orthorhombic Ti3CAs (Cmcm, No. 63) | r2SCAN | unit cell volume (Z = 4) 273.8 Å³
monoclinic PtBr2F2 (P21/c, No. 14) | r²SCAN+rVV10 | unit cell volume 393.6 Å³ | number of atoms in the cell 20
goethite (iron oxyhydroxide) | r²SCAN+U | unit cell volume (Z = 4) 139.5 Å³
triclinic Hg2Te2Cl (P-1, No. 2) | r²SCAN+rVV10 | unit cell volume 321.2 Å³ | number of atoms in the cell 10
tetragonal NiCaBN (P4/nmm, No. 129) | r²SCAN+rVV10 | unit cell volume 92.40 Å³ | number of atoms in the cell 8
hexagonal Zn4NaSb3 (P63/mmc, No. 194) | r²SCAN+rVV10 | unit cell volume (16 atoms) 388.2 Å³ | volume per atom 24.26 Å³
cubic GaW3 (Pm-3n, No. 223) | r2SCAN | unit cell volume 122.9 Å³ | number of formula units Z 2
hexagonal WS2O (P6/mmm, No. 191) | HSE06 | unit cell volume 269.4 Å³ | number of atoms in the cell 12
ScInAl2N4 (P-4m2) | rSCAN | unit cell volume 100.4 Å³ | number of atoms in the cell 8
trigonal Hg2ZnSTe2 (P3m1, No. 156) | PBE | unit cell volume (Z = 1) 186.0 Å³ | volume per atom 31.00 Å³
Al3PAs2 (Immm) | r2SCAN | unit cell volume (12 atoms) 209.5 Å³ | volume per atom 17.46 Å³
monoclinic C10H12N8O4 (C2/c, No. 15) | r²SCAN+rVV10 | unit cell volume (Z = 4) 1276 Å³
cubic Laves phase Al2Sr | r2SCAN | unit cell volume (Z = 8) 564.5 Å³
monoclinic bismuth monobromide (BiBr) (C2/m, No. 12) | vdW-DF-cx | unit cell volume 542.7 Å³ | number of formula units Z 8
cubic Al4HoPr (F-43m, No. 216) | r2SCAN | unit cell volume (Z = 4) 499.9 Å³ | volume per atom 20.83 Å³
orthorhombic Pt2PdPbO6 (Cmmm, No. 65) | LAK | unit cell volume 260.5 Å³ | number of formula units Z 2
Sr2Cu4Sn3Ge (P-4m2) | r2SCAN | unit cell volume 212.5 Å³ | number of formula units Z 1
trigonal IrCu2O5 (P-3m1, No. 164) | r2SCAN | unit cell volume (8 atoms) 87.20 Å³
tetragonal gadolinium monoxide (GdO) (P4/mmm, No. 123) | r2SCAN | unit cell volume 169.8 Å³ | number of atoms in the cell 8
trigonal Cu2EuLiGe2 (P-3m1, No. 164) | r2SCAN | unit cell volume (Z = 1) 104.0 Å³ | volume per atom 17.34 Å³
tetragonal AuIn3Sb4 (I-42m, No. 121) | r2SCAN | unit cell volume (16 atoms) 538.5 Å³ | volume per atom 33.66 Å³
orthorhombic RhRb7O6 (Ibam, No. 72) | r2SCAN | unit cell volume (56 atoms) 1289 Å³ | volume per atom 23.02 Å³
rhombohedral CaSrF4 (R-3m, No. 166) | PET-MAD-S 1.6+D3(BJ) (machine-learned potential) | unit cell volume (hexagonal axes) 264.8 Å³ | number of formula units Z 3
trigonal Sn2PbCa3O9 (P-3m1, No. 164) | HSE06 | unit cell volume (15 atoms) 204.5 Å³ | volume per atom 13.63 Å³